Q: What does r2SCAN+U+rVV10 give for (H₃O)Cr(H₅O₂)F₅·2H₂O (Pc)?
A: The average QTAIM charge of Cr is 2.08 e, the average QTAIM charge of O is -1.26 e, the average QTAIM charge of H is 0.66 e and the average QTAIM charge of F is -0.75 e.

Q: What does HSE06 hybrid DFT give for C6H11N3 (C2/c)?
A: The calculated direct band gap is 5.39 eV and the calculated band gap in the presence of spin-orbit coupling is 5.37 eV.

Task: estimate the rVV10 result for MgAcGeBr (R-3m) (under an applied pressure of 0.5 GPa) (remark: without LO-TO splitting).
Answer: ω_max(Γ) 260 1/cm

Task: estimate the HSE06 with spin–orbit coupling result for mobile electrons in LuY₇O₁₂ (I2₁2₁2₁).
Answer: peak thermoelectric power factor per relaxation time at 300 K 2.9 ×10¹⁰ W/(m K² s), peak thermoelectric power factor per relaxation time at 600 K 7.8 ×10¹⁰ W/(m K² s) and peak thermoelectric power factor per relaxation time at 900 K 13 ×10¹⁰ W/(m K² s)